Simulation summary

NaCeON in R-3m, no. 166 | r²SCAN shifted to the HSE06 gap | calculated onset above band gap 0.07 eV | onset of direct absorption at 10 per μm 2.43 eV | direct absorption at 589 nm 0.00 per μm | efficiency of an ideal solar cell 0.5 μm thick by direct absorption 15.2 %